DFT results

cesium thallium gallium fluoride Cs2TlGaF6 in Fm-3m
functional: GGA-PBEsol
volume of the unit cell (40 atoms): 760.4 Å³

Na-Bi compound NaBi2 in P6/mmm
functional: r2SCAN+rVV10
unit cell volume: 91.80 Å³
number of formula units Z: 1
volume per atom: 30.60 Å³

Y-Cu-Al compound Y5Cu4Al in P4/mmm
functional: GGA-PBEsol
volume of the conventional unit cell (Z = 1): 206.1 Å³

Ca-Pd-Bi compound Ca3Pd4Bi2 in C2/m
functional: r2SCAN+SOC
unit cell volume: 425.1 Å³
number of atoms in the cell: 18
volume per atom: 23.62 Å³